DFT results

With MACE-MPA-0 (machine-learned potential), we obtain for Ca$_{4}$CuO$_{5}$ (space group I4/m, tetragonal) a lowest optical phonon frequency at Γ (imaginary shown as negative) of 30.23 1/cm.
Calculations on NpBr3 (space group P63/m) with r2SCAN+U yield an energy above the hull (EAH) of 0.0 meV per atom and a crystal density of 6.42 g/cm3. In experiments on NpBr3 (P63/m), the density is 6.62 g/cm³ (α, hexagonal).
Calculations on Rh$_{2}$Pd$_{3}$ (space group R-3m, rhombohedral) (at a pressure of 4 GPa) with WC yield a calculated energy gap of 0.00 eV.
Calculations on Na$_{2}$ZrSiO$_{5}$ (space group P2$_{1}$/c, monoclinic) with r2SCAN shifted to the HSE06 gap yield a n$_{∞}$ of 1.73, an ε$_{inf}$ of 3.00, a refractive index at 589 nm of 1.76, a long-wavelength birefringence of 0.031, a birefringence at a wavelength of 589 nm of 0.035 and an Abbe value of 42. When Na2ZrSiO5 (phase not stated) is measured, the refractive index is 1.79 (at 589 nm, middle principal value).
With r2SCAN meta-GGA, we obtain for brookite TiO2 (space group Pbca) a mass-specific isochoric heat capacity at 298 K of 0.691 J g⁻¹ K⁻¹.
With DFT (PBEsol), we obtain for Hf$_{3}$ZrTi$_{2}$Au$_{3}$Cu$_{3}$ (space group Cmm2, orthorhombic) a lowest optical phonon frequency at Γ (imaginary shown as negative) of 51.91 1/cm.
Calculations on CsAcF$_{4}$ (space group P4/mmm, tetragonal) ([001] axis strained uniaxially by +3%) with r2SCAN meta-GGA yield an atomic volume of 21.5 Å³/atom.
Calculations on the (201) surface of Ta2TcB2 (space group P4/mbm) with RPBE yield a DFT (RPBE) adsorption energy for N* of -1.40 eV.
With r2SCAN meta-GGA, we obtain for Mg$_{6}$RhAu$_{5}$ (space group Cmmm, orthorhombic) a bulk modulus B of 97 GPa.
With r2SCAN meta-GGA, we obtain for YPdPt (space group Cmcm, orthorhombic) an imaginary dielectric function ε$_{2}$ (interband only) at 0.5 eV of 38, an imaginary dielectric function ε$_{2}$ (interband only) at 0.75 eV of 43, an imaginary dielectric function ε$_{2}$ (interband only) at 1 eV of 29, an imaginary dielectric function ε$_{2}$ (interband only) at 1.25 eV of 24, an imaginary dielectric function ε$_{2}$ (interband only) at 1.5 eV of 22 and an imaginary dielectric function ε$_{2}$ (interband only) at 2 eV of 15.
Calculations on Ag3ZrCl7 (space group Cm) with r2SCAN+rVV10 yield an atomic volume of 25.7 Å³/atom.
With r2SCAN+D3, we obtain for monoclinic Ga$_{2}$O$_{3}$ an elastic tensor component C$_{33}$ of 359 GPa, an elastic tensor component C$_{44}$ of 57.0 GPa and an elastic tensor component C$_{66}$ of 99.5 GPa.
With r2SCAN+rVV10, we obtain for C$_{16}$H$_{16}$ClNO$_{4}$ (space group Cc, monoclinic) a m$_{e}$* (8° from [001]) of 5.2 m_e and an effective electron mass at 8° to the a* axis of 31 m_e.
With an index that was given by hand, we obtain for Cd2GeSiP4 (space group I-4) (gap: HSE06, wavelength: 193, period: 100, width: 30, height: 150) (remark: with an index that was given by hand) a WGP extinction ratio at 193 nm of 18.2 dB, a 193 nm transmittance as a wire-grid polarizer of 29 %, a n$_{film}$(193 nm) of 1.49 and a thin-film extinction coefficient (k) at λ = 193 nm of 2.01.
Calculations on V$_{4}$MoS$_{8}$ (space group P6$_{3}$/mmc, hexagonal) with r2SCAN meta-GGA yield an average Bader volume per Mo atom of 13.5 Å3, an average Bader volume per V atom of 9.3 Å3 and an average Bader volume per S atom of 20.7 Å3.
Calculations on Ba vacancy in rock-salt BaO (space group Fm-3m) with r2SCAN with HSE06 band edges yield an emission FWHM at room temperature for electron capture in charge state -1 of 0.47 eV.
With r2SCAN meta-GGA, we obtain for Ba$_{2}$VN$_{3}$ (space group Cmce, orthorhombic) an energy above the hull (EAH) of 0.0 meV per atom, an atomisation energy per atom of 5.15 eV atom⁻¹ and a crystal density of 5.51 g/cm3.
With HSE06 hybrid DFT, we obtain for Hg$_{3}$SeTe$_{2}$ (space group P3m1, trigonal) a calculated energy gap of 0.00 eV.
Calculations on CrSn$_{4}$Se$_{8}$ (space group R-3m, rhombohedral) with r2SCAN+rVV10 yield a Fermi-level DOS including spin-orbit effects of 0.29 per eV per atom.
Calculations on hexagonal NbAu$_{2}$(10-10)/CsCl-type YbPd(111) with r2SCAN+rVV10 yield a work per unit area to separate the interface into two free surfaces of 3.54 J/m², a shortest film–substrate distance of 2.70 angstrom and a Φ(NbAu$_{2}$) − Φ(YbPd) of 1.37 eV.
With r2SCAN meta-GGA, we obtain for ordered TiGe$_{0.25}$Si$_{0.75}$ (space group P2$_{1}$/m, monoclinic) a G of 98.7 GPa, a Young's modulus of 243 GPa, a Poisson's ratio ν of 0.23, a crystal density of 4.81 g/cm3, a B of 149 GPa and an A$_{U}$ of 0.36.
With HSE06 + SOC, we obtain for electrons in C2H5KN3O3PS2 (space group P-1) (remark: The electrons are so heavy that they may hop rather than move in bands, which the calculation assumes) a 600 K Seebeck coefficient when doped to 1e+18 carriers per cubic centimeter of -726 μV/K, a 600 K Seebeck coefficient when doped to 1e+19 carriers per cubic centimeter of -527 μV/K, a 600 K Seebeck coefficient when doped to 1e+20 carriers per cubic centimeter of -329 μV/K and a 600 K Seebeck coefficient when doped to 1e+21 carriers per cubic centimeter of -129 μV/K.
With r2SCAN meta-GGA, we obtain for Rh2Ir3 (space group I4/mmm) an imaginary dielectric function ε$_{2}$ (interband only) at 3 eV of 16 and an imaginary dielectric function ε$_{2}$ (interband only) at 5 eV of 4.1.
With r2SCAN + SOC, we obtain for C$_{10}$H$_{8}$Br$_{2}$CdI$_{2}$N$_{2}$ (space group P2$_{1}$/c, monoclinic) a hole-band spin splitting of 0.00 meV, a spin-splitting parameter α of the valence band of 0.00 eV Å, an energy separation of the spin-split conduction bands of 0.00 meV and a spin-splitting parameter α of the conduction band of 0.00 eV Å.
With r2SCAN + SOC, we obtain for holes in In3AlN4 (space group Cm) (remark: The undoped crystal's own electrons and holes change the coefficient by 10 μV/K or more up to 10¹⁹ per cm³ at 900 K, and the second set's often at heavier doping and lower temperature too. Those values, of which some even have their sign reversed, hang on the gap, and on giving electrons and holes the same relaxation time. r2SCAN usually makes a gap too narrow. HSE06 gives these bands a gap of 1.42 eV) a 600 K Seebeck coefficient when doped to 1e+18 carriers per cubic centimeter of 665 μV/K, a 600 K Seebeck coefficient when doped to 1e+19 carriers per cubic centimeter of 474 μV/K, a 600 K Seebeck coefficient when doped to 1e+20 carriers per cubic centimeter of 289 μV/K and a 600 K Seebeck coefficient when doped to 1e+21 carriers per cubic centimeter of 154 μV/K.
With r2SCAN + SOC, we obtain for positive charge carriers (holes) in Zn$_{5}$Al$_{2}$S$_{8}$ (space group I-4m2, tetragonal) a 300 K Seebeck coefficient when doped to 1e+18 carriers per cubic centimeter of 652 μV/K, a 300 K Seebeck coefficient when doped to 1e+19 carriers per cubic centimeter of 455 μV/K, a 300 K Seebeck coefficient when doped to 1e+20 carriers per cubic centimeter of 271 μV/K and a 300 K Seebeck coefficient when doped to 1e+21 carriers per cubic centimeter of 119 μV/K.
With r2SCAN meta-GGA, we obtain for SrAl$_{12}$ (space group I4/mmm, tetragonal) a G of 32.2 GPa, a Young's modulus of 84.4 GPa, a Poisson's ratio ν of 0.31, a crystal density of 2.90 g/cm3, a B of 73.9 GPa and an A$_{U}$ of 0.30.
With HSE06 hybrid DFT, we obtain for a Cu interstitial in Hf$_{2}$Si$_{2}$N$_{2}$O$_{5}$ glass (remark: this method failed its lab check in oxides; a learned potential made the glass; the carrier often lies away from the defect) a SD of the (+3/+2) level above E$_{V}$ over sites of 0.33 eV and a SD of the (+3/+1) level above E$_{V}$ over sites of 0.17 eV.
Calculations on Cs2CaEuBi2 (space group P-4m2) with r2SCAN+rVV10 yield a 1D u$_{rms}$(Cs) at 0 K of 0.056 angstrom, a 1D u$_{rms}$(Ca) at 0 K of 0.057 angstrom, a 1D u$_{rms}$(Eu) at 0 K of 0.042 angstrom and a 1D u$_{rms}$(Bi) at 0 K of 0.040 angstrom.
Calculations on CsRbNa$_{2}$Cd$_{2}$O$_{4}$ (space group Cm, monoclinic) with r2SCAN meta-GGA yield an average electron effective mass of 0.32 m_e.
Calculations on Pb$_{3}$Sb$_{2}$Te$_{2}$S$_{4}$ (space group R-3m, rhombohedral) with r2SCAN+rVV10 yield a nearest-neighbour Sb–S distance of 2.94 angstrom, a nearest-neighbour Pb–S distance of 2.96 angstrom and a nearest-neighbour Sb–Te distance of 2.97 angstrom.
Calculations on PbLu$_{2}$F$_{8}$ (space group C2/m, monoclinic) with r2SCAN meta-GGA yield an atomic volume of 12.9 Å³/atom.